compound  theory  remark  result
Zr0.77P0.23 metallic glass  r²SCAN  a learned potential made the glass  harmonic heat capacity at 500 K 0.314 J/(g K); harmonic heat capacity at 600 K 0.317 J/(g K)
a-Si-N-H-C (27 at.% N, 21 at.% H and 9 at.% C, balance Si, ρ = 2.401 g/cm³)  r²SCAN+rVV10  a learned potential made the glass  harmonic heat capacity at 100 K 0.216 J/(g K); harmonic heat capacity at 150 K 0.383 J/(g K); harmonic heat capacity at 200 K 0.537 J/(g K); harmonic heat capacity at 250 K 0.672 J/(g K); harmonic heat capacity at 300 K 0.786 J/(g K); harmonic heat capacity at 400 K 0.956 J/(g K)
amorphous Ge5Te81Se14  r²SCAN+rVV10  a learned potential made the glass  harmonic heat capacity at 100 K 0.176 J/(g K); harmonic heat capacity at 150 K 0.193 J/(g K); harmonic heat capacity at 200 K 0.200 J/(g K); harmonic heat capacity at 250 K 0.204 J/(g K); harmonic heat capacity at 300 K 0.206 J/(g K); harmonic heat capacity at 400 K 0.208 J/(g K)
amorphous Ge25Te75  r²SCAN+rVV10  a learned potential made the glass  harmonic heat capacity at 500 K 0.217 J/(g K); harmonic heat capacity at 600 K 0.218 J/(g K)